DFT results

Ca1 Cu1 S2 Sc1 Se1 (Cmcm) by r²SCAN => electron effective mass 0.95 electron masses
Ni1 O6 U2 (P321) by r2SCAN+U shifted to the HSE06 gap => onset of direct absorption at 1 per μm 3.85 eV, calculated onset above band gap 0.21 eV, onset of direct absorption at 10 per μm 4.61 eV, direct absorption at 589 nm 0.00 per μm, efficiency of an ideal solar cell 0.5 μm thick by direct absorption 0.2 %
BaCaAuTe3 (Cmcm) by r2SCAN+rVV10 => states at the Fermi level 0.53 per eV per atom
As1 B4 Ga2 Sb5 (Pmm2) by GGA-PBEsol => bulk modulus 86 GPa
Mn2 Mo1 Ta3 (P4/mmm) by r²SCAN => volume 15.0 Å³ per atom
Ag1 Br1 Cl1 (P2_1/m) by r2SCAN+D3(BJ) => density of states within about 0.2 eV of the Fermi level 0.724 states/eV per atom
MnCl2·H2O (Pnma) by r2SCAN+U+rVV10 => nearest neighbours (O–H) 0.97 Å, nearest neighbours (Mn–O) 2.10 Å, nearest neighbours (H–Cl) 2.23 Å, nearest neighbours (Mn–Cl) 2.51 Å
Cs1 F1 Se2 U1 (P2_1/m) by r2SCAN+rVV10 => energy above hull 0.0 meV/atom, cohesive energy 4.84 eV/atom, density 5.72 g/cm³, formation energy with spin-orbit coupling -2.234 eV/atom